Mg4PtZn2 [R-3m] by DFT (r2SCAN) => energy above the hull (EAH) 109 meV/atom, cohesive energy (E_coh) 2.53 eV per atom, DOS at E_F 0.27 per eV per atom, Sommerfeld constant without mass enhancement 4.48 mJ/(mol K²), mass per unit volume 5.50 g/cm^3, SOC-corrected formation energy -0.307 eV per atom
RbLiUTe3 [P2_1/m] by r2SCAN+rVV10 => energy above the hull (EAH) 27 meV/atom, cohesive energy (E_coh) 3.82 eV per atom, DOS at E_F 0.52 per eV per atom, Sommerfeld constant without mass enhancement 7.38 mJ/(mol K²), mass per unit volume 5.50 g/cm^3, SOC-corrected formation energy -1.158 eV per atom
Ba2Rh4InSn3 [P-4m2] by DFT (r2SCAN) => energy above the hull (EAH) 12 meV/atom, cohesive energy (E_coh) 4.43 eV per atom, DOS at E_F 0.55 per eV per atom, Sommerfeld constant without mass enhancement 13.0 mJ/(mol K²), mass per unit volume 8.25 g/cm^3, SOC-corrected formation energy -0.624 eV per atom
Hf3Co2Ru [P4/mmm] by DFT (r2SCAN) => energy above the hull (EAH) 11 meV/atom, cohesive energy (E_coh) 6.36 eV per atom, DOS at E_F 0.36 per eV per atom, Sommerfeld constant without mass enhancement 5.10 mJ/(mol K²), mass per unit volume 12.84 g/cm^3, SOC-corrected formation energy -0.562 eV per atom
Zr8Bi [I4/mmm] by DFT (r2SCAN) => energy above the hull (EAH) 41 meV/atom, cohesive energy (E_coh) 5.41 eV per atom, DOS at E_F 1.12 per eV per atom, Sommerfeld constant without mass enhancement 23.76 mJ/(mol K²), mass per unit volume 7.42 g/cm^3, SOC-corrected formation energy -0.090 eV per atom
CuAuIn2 [Amm2] by DFT (r2SCAN) => energy above the hull (EAH) 116 meV/atom, cohesive energy (E_coh) 3.15 eV per atom, DOS at E_F 0.31 per eV per atom, Sommerfeld constant without mass enhancement 2.92 mJ/(mol K²), mass per unit volume 10.46 g/cm^3, SOC-corrected formation energy -0.125 eV per atom
La3As2 [R-3m] by r2SCAN+rVV10 => energy above the hull (EAH) 59 meV/atom, cohesive energy (E_coh) 5.17 eV per atom, DOS at E_F 0.33 per eV per atom, Sommerfeld constant without mass enhancement 3.85 mJ/(mol K²), mass per unit volume 5.70 g/cm^3
Y2Au2Sn [P4/mbm] by DFT (r2SCAN) => energy above the hull (EAH) 40 meV/atom, cohesive energy (E_coh) 4.59 eV per atom, DOS at E_F 0.36 per eV per atom, Sommerfeld constant without mass enhancement 4.20 mJ/(mol K²), mass per unit volume 9.78 g/cm^3, SOC-corrected formation energy -0.944 eV per atom
cuprous hexafluoroantimonate (CuSbF6) [Fm-3m] by DFT (r2SCAN) => energy above the hull (EAH) 62 meV/atom, cohesive energy (E_coh) 3.64 eV per atom, DOS at E_F 0.18 per eV per atom, Sommerfeld constant without mass enhancement 3.36 mJ/(mol K²), mass per unit volume 3.79 g/cm^3, SOC-corrected formation energy -2.171 eV per atom
CeYTh2Se4 [P2/m] by r2SCAN+rVV10 => energy above the hull (EAH) 25 meV/atom, cohesive energy (E_coh) 5.92 eV per atom, DOS at E_F 0.71 per eV per atom, Sommerfeld constant without mass enhancement 13.36 mJ/(mol K²), mass per unit volume 8.20 g/cm^3, SOC-corrected formation energy -1.890 eV per atom
Mg3RhIr2In3 [P-62m] by DFT (r2SCAN) => energy above the hull (EAH) 81 meV/atom, cohesive energy (E_coh) 3.92 eV per atom, DOS at E_F 0.37 per eV per atom, Sommerfeld constant without mass enhancement 7.92 mJ/(mol K²), mass per unit volume 9.42 g/cm^3, SOC-corrected formation energy -0.355 eV per atom
NbPd12Al3 [P4/mmm] by DFT (r2SCAN) => energy above the hull (EAH) 21 meV/atom, cohesive energy (E_coh) 4.74 eV per atom, DOS at E_F 0.46 per eV per atom, Sommerfeld constant without mass enhancement 17.3 mJ/(mol K²), mass per unit volume 10.23 g/cm^3
BaAg3Sn2 [C2/m] by DFT (r2SCAN) => energy above the hull (EAH) 62 meV/atom, cohesive energy (E_coh) 3.16 eV per atom, DOS at E_F 0.50 per eV per atom, Sommerfeld constant without mass enhancement 7.02 mJ/(mol K²), mass per unit volume 7.45 g/cm^3, SOC-corrected formation energy -0.297 eV per atom
La3Ti2O7 [Fmmm] by r2SCAN+U => energy above the hull (EAH) 104 meV/atom, DOS at E_F 0.19 per eV per atom, Sommerfeld constant without mass enhancement 5.4 mJ/(mol K²), mass per unit volume 6.47 g/cm^3
V2FeSi2 [C2/m] by DFT (r2SCAN) => energy above the hull (EAH) 162 meV/atom, cohesive energy (E_coh) 5.01 eV per atom, DOS at E_F 0.40 per eV per atom, Sommerfeld constant without mass enhancement 4.75 mJ/(mol K²), mass per unit volume 5.54 g/cm^3
PtCu6Au3 [P2_1/m] by DFT (r2SCAN) => energy above the hull (EAH) 27 meV/atom, cohesive energy (E_coh) 4.00 eV per atom, DOS at E_F 0.29 per eV per atom, Sommerfeld constant without mass enhancement 6.9 mJ/(mol K²), mass per unit volume 14.09 g/cm^3, SOC-corrected formation energy -0.075 eV per atom